DFT results

ordered In1.5Al0.5S3 (space group Cm), +3.6% shear strain between [100] and [010] by CHGNet 0.3.0+D3(BJ) (machine-learned potential) (remark: without LO-TO splitting) => highest Γ-point phonon frequency 484 1/cm
I-43d Sc4C3(110) on P-4m2 InGaAs2(100) [zincblende (110)] by r²SCAN+rVV10 => shortest nearest-neighbour distance across the interface 1.97 Å
CuRuCo4Ni4 (space group P2/m) by DFT-LDA (remark: doubtful: it includes the strain energy of another functional's geometry) => E_f 0.1 eV atom⁻¹
CsRbPdF4 (space group Pmmm) by r²SCAN => average QTAIM charge of Cs 0.92 e, average QTAIM charge of Rb 0.91 e, average QTAIM charge of Pd 1.02 e, average QTAIM charge of F -0.71 e
Cu2O(SeO4) (space group P41212) by r²SCAN+U+rVV10 => maximum altermagnetic splitting ΔE_max 0.41 eV, average AM spin splitting 0.065 eV, energy of the lowest non-altermagnetic order relative to the lowest altermagnetic order 2.4 meV per magnetic atom
ZnPtSbO6 (space group P-31c) by r²SCAN (remark: metallic, and in good metals electrons carry most of the heat) => B/G 2.73, longitudinal wave velocity 5.35 km/s, v_t 2.66 km/s, average speed of sound 2.98 km/s, Θ_D 396 K, minimum lattice thermal conductivity 1.2 W/(m K)
InGaAsSb (space group R3m) by PET-MAD-S 1.6 (machine-learned potential) => E_f -0.3 eV atom⁻¹
La2Pd5Cu2 (space group P4/mmm) by r²SCAN => ε_2 at 0.5 eV excluding the intraband (Drude) term 40, ε_2 at 0.75 eV excluding the intraband (Drude) term 36, ε_2 at 1 eV excluding the intraband (Drude) term 24, ε_2 at 1.25 eV excluding the intraband (Drude) term 23, ε_2 at 1.5 eV excluding the intraband (Drude) term 19, ε_2 at 2 eV excluding the intraband (Drude) term 19